DFT results

ilmenite SnCdO$_{3}$ (R$\bar{3}$) by DFT (PBEsol) => cell volume (hexagonal axes, 30 atoms) 387.7 Å³, volume per atom 12.92 Å³
Zr$_{6}$CN$_{5}$ (R32) by r2SCAN+rVV10 => unit cell volume (hexagonal axes) 448.2 Å³, number of formula units Z 3